Simulation summary

With SevenNet-l3i5 (machine-learned potential), we obtain for cubic double perovskite ScPb2SbO6 a conventional cell volume (Z = 4) of 548.3 Å³ and a volume per atom of 13.71 Å³.
With SG4, we obtain for W4AlGa (No. 65) a unit cell volume of 184.2 Å³ and a number of formula units Z of 2.
Calculations on Nb2Pt2Ag3Pd5 (No. 8) with PET-MAD-S 1.6 (machine-learned potential) yield a volume of the conventional unit cell (24 atoms) of 380.8 Å³.
Calculations on Ge5OSe4 (I4/mmm) with GGA-PBEsol yield a unit cell volume of 401.0 Å³ and a number of formula units Z of 2.
Calculations on Ac2Lu2TeS5 (No. 38) with GGA-PBEsol yield a cell volume V of 507.5 Å³ and a number of formula units Z of 2.
With r²SCAN, we obtain for Y5Zr (No. 38) a unit-cell volume of 376.8 Å³ and a number of atoms in the cell of 12.
Calculations on Ag9Cu (P4/mmm) with r2SCAN+SOC yield a volume of the unit cell of 166.8 Å³, a number of atoms in the cell of 10 and a volume per atom of 16.68 Å³.
With GGA-PBE, we obtain for La3Rh6Co2B6 (No. 69) a unit cell volume of 921.4 Å³, a number of formula units Z of 4 and a volume per atom of 13.55 Å³.
Calculations on CH3Br (Cmc21) with r2SCAN+rVV10 yield a cell volume V (20 atoms) of 253.6 Å³.
With r²SCAN, we obtain for CuBeInS3 (No. 9) a unit cell volume of 447.6 Å³, a number of formula units Z of 4 and a volume per atom of 18.65 Å³.
Calculations on Zr6AlSiC4 (No. 187) with revPBE yield a unit cell volume (Z = 1) of 188.7 Å³.
Calculations on 2H-NbS2 with rev-vdW-DF2 yield a unit cell volume (6 atoms) of 117.2 Å³.
Calculations on 4H-Ge with vdW-DF-cx yield a unit cell volume of 190.8 Å³ and a number of atoms in the cell of 8.
With r²SCAN, we obtain for Y3Pd20Ge6 (Fm-3m) a volume of the unit cell of 1908 Å³ and a number of formula units Z of 4.
With r²SCAN, we obtain for Ti2AlN3 (No. 12) a unit cell volume (Z = 4) of 219.9 Å³ and a volume per atom of 9.162 Å³.
Calculations on Ga5AlN3P3 (P3m1) with BEEF-vdW yield a volume of the conventional unit cell (12 atoms) of 192.6 Å³.
With GGA-PBEsol, we obtain for HfSiO4 (No. 65) a unit cell volume (Z = 2) of 121.2 Å³ and a volume per atom of 10.10 Å³.
With GGA-PBEsol, we obtain for Ti2GeC MAX phase (No. 194) a conventional cell volume of 104.0 Å³ and a number of formula units Z of 2.
Calculations on In4BiTe2 (No. 141) with r2SCAN+rVV10 yield a volume of the unit cell (28 atoms) of 905.8 Å³ and a volume per atom of 32.35 Å³.
With HSE, we obtain for BiO2 (No. 15) a conventional cell volume of 357.8 Å³ and a number of atoms in the cell of 24.
Calculations on MgHg4S3Te2 (No. 160) with r2SCAN+rVV10 yield a volume of the unit cell (hexagonal axes, 30 atoms) of 863.1 Å³ and a volume per atom of 28.77 Å³.
With r2SCAN+rVV10, we obtain for Mg3Rh2Sb4 (Cc) a unit-cell volume of 802.8 Å³, a number of formula units Z of 4 and a volume per atom of 22.30 Å³.
Calculations on Ga4BN2As3 (No. 160) with r²SCAN yield a volume of the unit cell (hexagonal axes) of 508.7 Å³ and a number of formula units Z of 3.
Calculations on LaYGaGe (C2) with HSE yield a conventional cell volume of 203.9 Å³, a number of atoms in the cell of 8 and a volume per atom of 25.49 Å³.
Calculations on LiCu3HfTe4 (No. 215) with r²SCAN yield a cell volume of 234.0 Å³ and a number of atoms in the cell of 9.
Calculations on CsRb(N3)2 (No. 166) with r²SCAN yield a unit cell volume (hexagonal axes) of 616.1 Å³ and a number of formula units Z of 3.
With GGA-PBEsol, we obtain for Ba2Y4Se3S3 (C2/m) a conventional cell volume (24 atoms) of 591.9 Å³ and a volume per atom of 24.66 Å³.
Calculations on MgBi2O4 (No. 12) with HSE yield a unit cell volume (14 atoms) of 212.0 Å³.
Calculations on diamond cubic Si (No. 227) with HSE yield a unit cell volume of 161.1 Å³, a number of atoms in the cell of 8 and a volume per atom of 20.14 Å³.
With LAK, we obtain for Sr2Mg3ZnP4 (No. 164) a conventional cell volume (20 atoms) of 455.4 Å³ and a volume per atom of 22.77 Å³.
Calculations on Li4Mg3ZnAs4 (No. 215) with GGA-PBEsol yield a unit-cell volume of 225.8 Å³ and a number of formula units Z of 1.
Calculations on In7GaAs4Sb4 (No. 6) with PET-OMat-S (machine-learned potential) yield a volume of the conventional unit cell of 515.9 Å³ and a number of atoms in the cell of 16.